Computed values

With hybrid DFT (HSE06), we obtain for a sheet of ScGe2SbS5 (+2% uniaxial strain along a shortest lattice vector, other dimensions held) a theoretical smallest direct gap of 1.180 eV.
Calculations on BaBePb3 (Pm-3m, no. 221) with DFT (r2SCAN) yield a lowest optical vibration at Γ of -58 cm⁻¹ and a highest vibration at Γ, without the longitudinal shift of 307 cm⁻¹.